First-principles data

* Ca₂CuRh₃O₈ [#8]: PBEsol+U strongest IR peak position 581 1/cm, IIR of the strongest band 1553 km/mol, total IR intensity 7860 km/mol, highest longitudinal-optic (LO) polar mode frequency 640 1/cm